DFT results

When the 99Ru Mössbauer spectrum of yttrium ruthenium silicide (Y2RuSi) (space group P2_1/m, No. 11) is calculated with r²SCAN, the isomer shift against Ru metal (Ru) is -0.02 mm/s, the quadrupole coupling (Ru) is -0.79 mm/s, the field gradient Vzz (Ru) is -10.2 ×10²¹ V/m² and the field gradient's asymmetry (Ru) is 0.65. When the 99Ru Mössbauer spectrum of Fe-Ru-Pt-Al compound FeRuPtAl (space group F-43m, No. 216) is calculated with r²SCAN, the isomer shift against Ru metal (Ru) is -0.46 mm/s and the quadrupole coupling (Ru) is 0.00 mm/s.